First-principles data

According to vdW-DF2, B2 AgSc (Pm-3m, no. 221) has a volume of the conventional unit cell of 43.16 Å³ and a number of atoms in the cell of 2.

At the r2SCAN level, NpPd7 (Fm-3m) shows a unit cell volume of 516.2 Å³, a number of atoms in the cell of 32 and a volume per atom of 16.13 Å³.

At the r2SCANh level, SrNaN (I4mm) shows a unit cell volume (6 atoms) of 103.2 Å³.

At the GFN1-xTB (tight binding) level, zinc-blende AlP (F-43m, no. 216) shows a conventional cell volume of 172.1 Å³ and a number of formula units Z of 4.

At the r2SCAN+U level, double perovskite La2NiO6Ru shows a conventional cell volume of 246.4 Å³ and a number of formula units Z of 2.

At the vdW-DF2 level, BaI4O12Pd (P1, no. 1) shows a volume of the unit cell of 329.4 Å³, a number of atoms in the cell of 18 and a volume per atom of 18.30 Å³.

According to r2SCAN+rVV10, BaBiS4Sr (P21, no. 4) has a unit cell volume of 778.1 Å³ and a number of formula units Z of 4.

At the r2SCAN+rVV10 level, CsLa3SnTe3 (Pm-3m, no. 221) shows a unit cell volume of 301.5 Å³ and a number of formula units Z of 1.